First-principles data

A (110) slab of Zr₃CAs in #63 (film 6.6 angstroms in thickness) was studied in DFT-PBEsol, where its surface energy equals 2.39 J m-2.
A (112) slab of HfPd₁₅Sn₄ in #123 was studied in r2SCAN+rVV10, where its surface energy equals 1.91 J m-2.
The (11-20) surface of Cd5SeS4 in R3m was studied in r2SCAN+rVV10, where its surface energy equals 0.55 J m-2.
A (120) slab of cation-ordered orthorhombic ZnTiN₂ was studied in DFT-r2SCAN, where its surface energy equals 1.75 J m-2.